DFT results

yttrium tin sulfide Y5SnS4 (I4/m) / r²SCAN / mean Bader basin volume (Y) 15.8 Å³ / mean Bader basin volume (Sn) 37.7 Å³ / mean Bader basin volume (S) 28.4 Å³
SrMnBi2 (I4/mmm) / r²SCAN+rVV10 / mean Bader basin volume (Sr) 20.9 Å³ / mean Bader basin volume (Mn) 17.5 Å³ / mean Bader basin volume (Bi) 40.6 Å³
NdSe2 (P21/c) / r²SCAN+rVV10 / mean Bader basin volume (Nd) 19.0 Å³ / mean Bader basin volume (Se) 27.6 Å³
BaCo6S8 (R-3) / r²SCAN / mean Bader basin volume (Ba) 24.7 Å³ / mean Bader basin volume (Co) 10.3 Å³ / mean Bader basin volume (S) 20.9 Å³
CaGe2As2 (P4_2mc) / r²SCAN / mean Bader basin volume (Ca) 16.0 Å³ / mean Bader basin volume (Ge) 20.4 Å³ / mean Bader basin volume (As) 31.8 Å³
Th-Fe-In compound Th2Fe2In (Cmmm) / r²SCAN / mean Bader basin volume (Th) 25.2 Å³ / mean Bader basin volume (Fe) 17.7 Å³ / mean Bader basin volume (In) 30.3 Å³
C14H20O3S (C2) / r²SCAN+rVV10 / mean Bader basin volume (C) 10.0 Å³ / mean Bader basin volume (H) 6.8 Å³ / mean Bader basin volume (O) 16.6 Å³ / mean Bader basin volume (S) 6.8 Å³
Li2MnPoO6 (Pnn2) / r²SCAN / mean Bader basin volume (Li) 3.0 Å³ / mean Bader basin volume (Mn) 6.7 Å³ / mean Bader basin volume (Po) 12.0 Å³ / mean Bader basin volume (O) 13.5 Å³
calcium tantalum nitride Ca2TaN3 (Cmc2_1) / r²SCAN / mean Bader basin volume (Ca) 13.2 Å³ / mean Bader basin volume (Ta) 12.4 Å³ / mean Bader basin volume (N) 19.5 Å³
Zr-Ru-Al compound Zr6Ru7Al16 (Fm-3m) / r²SCAN / mean Bader basin volume (Zr) 16.5 Å³ / mean Bader basin volume (Ru) 32.6 Å³ / mean Bader basin volume (Al) 8.6 Å³
BaAtF (P4/nmm) / r²SCAN+rVV10 / mean Bader basin volume (Ba) 25.7 Å³ / mean Bader basin volume (At) 50.0 Å³ / mean Bader basin volume (F) 14.8 Å³
La7Ir3 (P63mc) / r²SCAN / mean Bader basin volume (La) 28.2 Å³ / mean Bader basin volume (Ir) 32.6 Å³
Hf-Ga-Al compound HfGa2Al8 (Immm) / r²SCAN / mean Bader basin volume (Hf) 16.8 Å³ / mean Bader basin volume (Ga) 23.4 Å³ / mean Bader basin volume (Al) 16.0 Å³
cesium magnesium ruthenium chloride CsMgRuCl6 (P312) / r²SCAN+rVV10 / mean Bader basin volume (Cs) 38.5 Å³ / mean Bader basin volume (Mg) 5.4 Å³ / mean Bader basin volume (Ru) 13.4 Å³ / mean Bader basin volume (Cl) 30.2 Å³
C14H14N2O2S (P-1) / r²SCAN+rVV10 / mean Bader basin volume (C) 9.9 Å³ / mean Bader basin volume (H) 6.2 Å³ / mean Bader basin volume (O) 15.7 Å³ / mean Bader basin volume (N) 12.7 Å³ / mean Bader basin volume (S) 26.1 Å³
magnesium cadmium sulfide MgCdS2 (C2/m) / r²SCAN / mean Bader basin volume (Mg) 6.2 Å³ / mean Bader basin volume (Cd) 19.0 Å³ / mean Bader basin volume (S) 32.8 Å³
La-Ac-Rh compound LaAcRh4 (F-43m) / r²SCAN / mean Bader basin volume (La) 19.6 Å³ / mean Bader basin volume (Ac) 21.5 Å³ / mean Bader basin volume (Rh) 18.5 Å³
FePt5Ag2 (I4/mmm) / r²SCAN / mean Bader basin volume (Fe) 9.4 Å³ / mean Bader basin volume (Pt) 16.9 Å³ / mean Bader basin volume (Ag) 14.8 Å³
calcium cerium tantalum nitride Ca2CeTaN4 (P2/m) / r²SCAN / mean Bader basin volume (Ca) 12.0 Å³ / mean Bader basin volume (Ce) 16.3 Å³ / mean Bader basin volume (Ta) 11.1 Å³ / mean Bader basin volume (N) 14.7 Å³
Zr-Mn-Zn compound Zr5MnZn4 (P4/mmm) / r²SCAN / mean Bader basin volume (Zr) 16.9 Å³ / mean Bader basin volume (Mn) 20.2 Å³ / mean Bader basin volume (Zn) 20.0 Å³
HfTiNi4Al2 (P-6m2) / r²SCAN / mean Bader basin volume (Hf) 13.5 Å³ / mean Bader basin volume (Ti) 10.0 Å³ / mean Bader basin volume (Ni) 17.8 Å³ / mean Bader basin volume (Al) 7.2 Å³
neptunium iron cobalt phosphide NpFeCoP2 (I-4m2) / r²SCAN / mean Bader basin volume (Np) 19.9 Å³ / mean Bader basin volume (Fe) 10.5 Å³ / mean Bader basin volume (Co) 10.7 Å³ / mean Bader basin volume (P) 16.2 Å³
rubidium rhodium oxide Rb4RhO4 (I4/m) / r²SCAN / mean Bader basin volume (Rb) 25.7 Å³ / mean Bader basin volume (Rh) 20.0 Å³ / mean Bader basin volume (O) 16.3 Å³
calcium palladium silicide CaPd3Si2 (Imma) / r²SCAN / mean Bader basin volume (Ca) 13.8 Å³ / mean Bader basin volume (Pd) 19.7 Å³ / mean Bader basin volume (Si) 13.7 Å³
sodium americium chloride Na3AmCl6 (R3) / r²SCAN+rVV10 / mean Bader basin volume (Na) 9.2 Å³ / mean Bader basin volume (Am) 19.9 Å³ / mean Bader basin volume (Cl) 35.0 Å³
Ca3FeScSi3O12 (Ia-3) / r²SCAN+U / mean Bader basin volume (Ca) 11.2 Å³ / mean Bader basin volume (Fe) 7.6 Å³ / mean Bader basin volume (Sc) 8.0 Å³ / mean Bader basin volume (Si) 2.9 Å³ / mean Bader basin volume (O) 13.9 Å³
yttrium vanadium fluoride YVF6 (Fm-3m) / r²SCAN+U / mean Bader basin volume (Y) 12.6 Å³ / mean Bader basin volume (V) 7.7 Å³ / mean Bader basin volume (F) 16.9 Å³
palladium gold sulfide Pd4AuS (C2/c) / r²SCAN / mean Bader basin volume (Pd) 15.9 Å³ / mean Bader basin volume (Au) 18.7 Å³ / mean Bader basin volume (S) 13.5 Å³
potassium vanadium selenide KV5Se8 (Cm) / r²SCAN / mean Bader basin volume (K) 21.4 Å³ / mean Bader basin volume (V) 10.6 Å³ / mean Bader basin volume (Se) 28.1 Å³
lanthanum scandium copper germanide LaScCu2Ge2 (P-3m1) / r²SCAN / mean Bader basin volume (La) 23.1 Å³ / mean Bader basin volume (Sc) 10.9 Å³ / mean Bader basin volume (Cu) 16.3 Å³ / mean Bader basin volume (Ge) 23.5 Å³
Sc4AuGeO (Cmcm) / r²SCAN / mean Bader basin volume (Sc) 11.5 Å³ / mean Bader basin volume (Au) 36.2 Å³ / mean Bader basin volume (Ge) 33.7 Å³ / mean Bader basin volume (O) 11.8 Å³
Ba-Sn-Bi compound Ba2Sn3Bi2 (C2/m) / r²SCAN+rVV10 / mean Bader basin volume (Ba) 29.8 Å³ / mean Bader basin volume (Sn) 34.2 Å³ / mean Bader basin volume (Bi) 39.8 Å³